Calculated properties

crystal	symmetry	functional	result
niobium osmium germanide (Nb₄OsGe₃)	I4/mcm	DFT (r2SCAN)	unit cell volume 514.2 Å³; number of atoms in the cell 32; volume per atom 16.07 Å³
manganese cobalt phosphide (Mn₂Co₅P)	P4/mmm	DFT (r2SCAN)	unit cell volume (8 atoms) 89.92 Å³
scandium germanide (Sc₂Ge)	Pnma	DFT (r2SCAN)	unit cell volume 250.4 Å³; number of atoms in the cell 12
hafnium zirconium boride (HfZrB)	C2/m	DFT-PBEsol	unit cell volume 194.5 Å³; number of formula units Z 4
titanium tantalum beryllium boride (TiTaBe₂B₂)	P6₃/mmc	DFT (r2SCAN)	unit cell volume (12 atoms) 117.4 Å³; volume per atom 9.780 Å³
Hf1 Po1	P6₃/mmc	WC	unit cell volume 101.7 Å³; number of formula units Z 2
silicon mononitride (SiN)	Pnnm	DFT (r2SCAN)	unit cell volume 99.75 Å³; number of formula units Z 4
scheelite-type sodium periodate	-	DFT (r2SCAN)	unit cell volume 332.4 Å³; number of atoms in the cell 24
tungsten ruthenium oxide (WRu₃O₈)	Cmmm	MACE-MPA-0 (machine-learned potential)	unit cell volume (Z = 2) 269.0 Å³
Ni-Pt-Cu compound NiPtCu₆	Fm3̄m	DFT (r2SCAN)	unit cell volume (Z = 4) 380.8 Å³; volume per atom 11.90 Å³
BAl2P2As	P3m1	DFT-PBEsol	unit cell volume 218.3 Å³; number of formula units Z 2; volume per atom 18.19 Å³
O5 Si2 Ti1	P1	r2SCAN+U	unit cell volume (Z = 8) 910.7 Å³
rhombohedral boron nitride	-	rev-vdW-DF2	unit cell volume (hexagonal axes) 53.28 Å³; number of atoms in the cell 6
barium praseodymium tantalum oxide (Ba₂PrTaO₆)	R3̄	DFT (r2SCAN)	unit cell volume (hexagonal axes, 30 atoms) 481.5 Å³
lead strontium scandium oxide (PbSrSc₄O₈)	P3̄1m	SCAN+rVV10	unit cell volume 228.9 Å³; number of formula units Z 1; volume per atom 16.35 Å³
rubidium iron iodide (Rb₂FeI₄)	P2₁	r2SCAN+rVV10	unit cell volume (Z = 2) 591.8 Å³